Calculated properties

compound	space group	system	theory	remark	result
Ti2O(PO4)2	P-1	-	r2SCAN meta-GGA	-	dimensionless Fröhlich coupling strength for electrons 9.37; Fröhlich polaron coupling constant for holes 8.28; averaged LO-phonon energy E_LO 92 meV
Li5Fe7O12	C2	-	r2SCAN+U	-	total magnetic moment per atom 0.00 μB/atom
CaLa2AlN	P4/mmm	-	r2SCAN+rVV10	-	N 2p PDOS per atom integrated over occupied states 4.2; band center ε_2p − E_F of occupied N states -2.76 eV
Hf2Ti2C3	C2/m	-	r2SCAN meta-GGA	-	interband ε_2 at 3 eV 12; interband ε_2 at 5 eV 8.9
Hf3O	P6322	(11-20) face, 8.3-Å-thick slab	r2SCAN meta-GGA	-	surface energy per unit area 2.64 J/m²
LuVF6	Fm-3m	-	r2SCAN+SOC	doubtful: the average over energy may be far from the value at the Fermi level itself, and can even change the other way	density of states N(E) averaged over approximately E_F ± 0.2 eV 0.935 states/eV per atom
hexagonal WN(10-10)/orthorhombic Pd3S(001) interface	-	-	r2SCAN+rVV10	-	shortest nearest-neighbor distance across the interface 2.03 Å
Rh7B3	P63mc	-	r2SCAN, with independent particles	-	extinction coefficient κ of the film at a wavelength of 365 nm 2.71; n_film(365 nm) 2.14
Mo2O3	R-3c	-	r2SCAN meta-GGA	-	atomic volume 10.5 Å³ per atom
Ca2AgAu4Al3	P-4m2	-	r2SCAN meta-GGA	-	CIELAB lightness L* 90; a* coordinate in CIELAB color space -2; CIELAB yellow-blue coordinate b* 5; chroma (C*_ab) 5
Ca2MnRh4Ge3	P-4m2	-	r2SCAN meta-GGA	-	Ge 4p PDOS per atom integrated over occupied states 3.0; band center ε_4p − E_F of occupied Ge states -3.62 eV
Sr2Au3ZnIn4	P-4m2	-	r2SCAN meta-GGA	-	absolute value of eQV_zz/h at the zinc nucleus 6.28 MHz; highest NQR transition frequency for Zn 1.88 MHz